[WC] cubic perovskite KNiF3 [Pm-3m]: total spin moment = 0.00 μB/formula unit
[OFR2] Pt₄AuNi₅ [P4/mmm]: total spin moment = 4.72 μB/formula unit
[PBE+U] PdMn3O7 [P21/m] (remark: another spin order may be lower): total spin moment = 8.28 μB/formula unit
[r²SCAN+U+rVV10] NiCr₂ZrO₆ [P1̄]: total spin moment = 0.00 μB/formula unit
[LDA] FeRh₄Si₂ [R3̄m]: total spin moment = 3.82 μB/formula unit
[HSE06] NaAg2Mg2Ga3S8 [P-4]: total spin moment = 0.00 μB/formula unit
[r²SCAN+U] Cu₂AsO₄ [Pnma] (remark: the magnetic order is undecided): total spin moment = 0.00 μB/formula unit
[r²SCAN+rVV10] SnSbTe3 [P21/m]: total spin moment = 0.00 μB/formula unit
[r²SCAN+U] lithium chromite (LiCrO₂) [P6₃mc]: total spin moment = 0.00 μB/formula unit
[HSE06+D3] As2Te2S [R-3m]: total spin moment = 0.00 μB/formula unit
[PBE0] dinickel phosphide (Ni₂P) [P6̄2m]: total spin moment = 0.00 μB/formula unit
[PBE] Mn2GeSe4 [P-42m]: total spin moment = 0.00 μB/formula unit
[r2SCAN] RhPdBi₄ [I422]: total spin moment = 0.00 μB/formula unit
[r²SCANh] LaAuO₂ [R3̄m]: total spin moment = 0.00 μB/formula unit
[r2SCAN] K2Os3O8 [C2/m]: total spin moment = 0.00 μB/formula unit
[r2SCAN] BaNdO(BO₃) [P6̄m2] (remark: 4f moments left out): total spin moment = 0.00 μB/formula unit
[PBE] NiHg [Pm3̄m]: total spin moment = 0.00 μB/formula unit
[r2SCAN] Sc₃O₅ [Pc]: total spin moment = 0.00 μB/formula unit
[r²SCANh] wurtzite-stannite Cu2CdGeS4 [Pmn21]: total spin moment = 0.00 μB/formula unit
[r2SCAN] LiMn2Al [F-43m]: total spin moment = 0.1 μB/formula unit
[PBEsol] ZrTa₂N [P4/nmm]: total spin moment = 0.00 μB/formula unit
[r2SCAN] NbPtIn [Pnma]: total spin moment = 0.00 μB/formula unit
[r2SCAN] MnFe5B3 [Cmcm]: total spin moment = 14.38 μB/formula unit
[PBEsol] NiFe [R-3m]: total spin moment = 3.21 μB/formula unit
[r2SCAN] chalcopyrite InGaP₂: total spin moment = 0.00 μB/formula unit
[HSE06+D3] Ga₄SnSb₂Te [I4̄2m]: total spin moment = 0.00 μB/formula unit
[HSE06] Mn₂Ti₃O₈ [Pmna]: total spin moment = 0.00 μB/formula unit
[r²SCAN+rVV10] KAg2OsCl8 [P-1]: total spin moment = 0.00 μB/formula unit
[r2SCAN] AlV2S4 [I-4m2]: total spin moment = 0.00 μB/formula unit
[LDA] Zr₃VS₈ [R3̄m] (remark: another spin order may be lower): total spin moment = 1.00 μB/formula unit
[HSEsol] YHSe [P63/mmc]: total spin moment = 0.00 μB/formula unit
[r2SCAN] barium superoxide (Ba(O₂)₂) [C2/c]: total spin moment = 2.0 μB/formula unit